Calculated properties

rVV10 gives nickel chloride (space group P2_1/c, monoclinic) (remark: doubtful: it relaxed to a cell whose proportions differ from the given one's by over 8%) a cell volume V (Z = 2) of 123.7 Å³.
r²SCAN+U gives Mg4VO5 (space group P-3m1) a unit-cell volume of 283.8 Å³, a number of atoms in the cell of 30 and a volume per atom of 9.460 Å³.
MACE-MPA-0 (machine-learned potential) gives Hf2Ti2CN (space group Pm) a cell volume (6 atoms) of 85.98 Å³.
r²SCAN gives Cd3HgS3Te (space group P3m1, trigonal) a unit cell volume of 222.7 Å³, a number of formula units Z of 1 and a volume per atom of 27.84 Å³.
r²SCAN+U predicts that F6FeHg3 (space group R32, rhombohedral) has a unit cell volume (hexagonal axes, Z = 6) of 1091 Å³.
r²SCAN predicts that CaGe2LaRh (space group C2/m, monoclinic) has a cell volume of 467.0 Å³ and a number of formula units Z of 4.
r²SCAN predicts that Sr2IrPt3Sn4 (space group P-4m2) has a cell volume of 227.9 Å³, a number of atoms in the cell of 10 and a volume per atom of 22.79 Å³.
r²SCAN predicts that Pb3CdS4 (space group I4/mmm) has a volume of the conventional unit cell of 805.0 Å³, a number of formula units Z of 4 and a volume per atom of 25.16 Å³.